Calculated properties

compound, symmetry, functional, volume of the unit cell (12 atoms) [Å³], volume per atom [Å³]
VFeBi, F-43m, r2SCAN, 204.4, 17.03